Calculated properties

Calculations on Ba5As2OTe (P4/mmm) with DFT (PBEsol) yield a unit cell volume of 313.8 Å³ and a number of atoms in the cell of 9.
With DFT (PBEsol), we obtain for tetragonal cesium rhodium bromide Cs2RhBr5 (P4/mmm) a volume of the unit cell of 287.9 Å³ and a number of formula units Z of 1.
With SevenNet-0 (machine-learned potential), we obtain for CuCrTe2 (R-3m) a unit-cell volume (hexagonal axes, Z = 3) of 324.9 Å³.
With DFT (r2SCAN), we obtain for Sc4Cr2MnReC2Si4 (P1) (remark: doubtful) a unit-cell volume (14 atoms) of 206.1 Å³.
With revTPSS, we obtain for cubic cadmium selenide (F-43m) a volume of the unit cell (8 atoms) of 231.8 Å³.
Calculations on Bi4Sb2S3 (P-3m1) with DFT-LDA yield a conventional cell volume (9 atoms) of 241.4 Å³.
Calculations on tetragonal cesium rubidium calcium chloride CsRbCaCl4 (I4mm) with PET-MAD-S 1.6 (machine-learned potential) yield a volume of the conventional unit cell of 485.0 Å³ and a number of atoms in the cell of 14.
Calculations on rhombohedral Ga3AlBP5 (R3m) with DFT (PBEsol) yield a cell volume V (hexagonal axes) of 554.1 Å³ and a number of formula units Z of 3.